ScMnRu2 [P4/mmm] by r2SCAN+SOC -> magnetocrystalline anisotropy energy per unit volume 1.58 MJ/m³, anisotropy energy E_ani 0.58 meV per magnetic atom, anisotropy field B_a 6.8 T, magnetic hardness parameter 2.42, upper bound on (BH)_max 68 kJ/m³, spin-only magnetisation 0.58 T
Na4PdPtSe4 [Cm] by DFT (PBEsol) -> formation energy -0.8 eV per atom
CaRh2B2N [I4/mmm] by DFT (r2SCAN) -> CIELAB lightness L* 75, CIE a* 5, b* 3, CIELAB chroma 5
CaGe2F6 [C2/c] by DFT (r2SCAN) -> electron DOS effective mass 4.7 m_e, effective DOS N_c (T = 300 K) 2.6e+20 cm^-3, ΔE to next CB 0.00 eV, hole eff. mass 2.5 m_e, m*_DOS,h 3.9 m_e, effective density of states in the valence band at room temperature 1.9e+20 cm^-3